formula, theory, wetting angle [°], interfacial separation [angstrom]
Cr(110)/Ta2C(01−12) (anti-CdI2 type), r2SCAN+rVV10, 73.7, 2.01